Calculated properties

r²SCAN gives the Li₄Ag₃Se(061) surface in Cmcm, No. 63 a vacuum work function of 2.85 eV.
r²SCAN gives Cs₃Cr₂H₉ in P6₃/mmc, No. 194 an electron band mass of 5.80 mₑ.
PET-OMAD-S (machine-learned potential) predicts that Ti₆In₂O in Fm3̄m, No. 225 has an isotropic shear modulus μ (Hill approximation) of 46.28 GPa, a VRH Young's modulus of 123.7 GPa, an elastic constant C11 of 158.9 GPa, an elastic constant C12 of 108.9 GPa, an elastic constant C44 of 69.81 GPa and a Poisson's ratio from the Hill-averaged bulk and shear moduli of 0.336.
HSE gives CaAl₃(BO₃)₄ in R32, No. 155 a calculated E_gap of 0.28 eV.